formula & symmetry & theory & remark & result \\
\hline
SnGe2 & I4/mmm & MACE-MPA-0 (machine-learned potential) & doubtful: it relaxed to a cell whose proportions differ from the given one's by over 8% & unit cell volume (Z = 2) 133.7 Å³; volume per atom 22.29 Å³ \\
pyrite-type ZnS2 & - & GGA-PBE & - & unit cell volume 215.7 Å³; number of atoms in the cell 12 \\
Pd5InSe & P4/mmm & r²SCAN & - & unit cell volume 115.8 Å³; number of atoms in the cell 7 \\
LaF3 & P63/mmc & HSE & - & unit cell volume 110.3 Å³; number of formula units Z 2 \\
Hg4SeTe3 & R3m & PET-MAD-S 1.6+D3(BJ) (machine-learned potential) & - & unit cell volume (hexagonal axes) 802.8 Å³; number of formula units Z 3; volume per atom 33.45 Å³ \\
Ni2CuAl3 & Cmmm & r²SCAN & - & unit cell volume 289.9 Å³; number of formula units Z 4; volume per atom 12.08 Å³ \\
CoNiCu2 & C2/m & r²SCAN & - & unit cell volume 178.8 Å³; number of formula units Z 4; volume per atom 11.17 Å³ \\
V3B2 & Cmcm & r²SCAN & - & unit cell volume 209.2 Å³; number of formula units Z 4 \\